r2SCAN run on ordered Hf0.5Zr0.5O2 (space group #7), Sr_Hf-Ti_Hf complex, ordered alloy (remark: the host may rearrange around Sr_Hf–Ti_Hf(+1); a lower state of Sr_Hf–Ti_Hf(+1) may be missing; the host may rearrange around Sr_Hf–Ti_Hf(0)) finished: (+/0) level relative to the valence band maximum = 0.08 eV
HSE06 run on scheelite-type LaAsO4, v_As finished: (2-/5-) level relative to the valence band maximum = 3.42 eV, (2-/5-) level's depth below the conduction band minimum = 2.86 eV
HSE06 run on Cs3Pr2PmS6 (space group C2/m), Pm on Pr's site (remark: 4f levels left out) finished: (2+/0) level relative to the valence band maximum = 0.25 eV, (2+/0) level's depth below the conduction band minimum = 2.75 eV
HSE06 run on a-TeO2, holes trapped by the film itself, averaged over sites (remark: this method failed its lab check; a learned potential made the glass) finished: (2+/+) level relative to the valence band maximum = 1.60 eV, (2+/+) level's depth below the conduction band minimum = 2.32 eV, (+/0) level relative to the valence band maximum = 0.71 eV, (+/0) level's depth below the conduction band minimum = 3.21 eV, (2+/0) level relative to the valence band maximum = 1.16 eV, (2+/0) level's depth below the conduction band minimum = 2.77 eV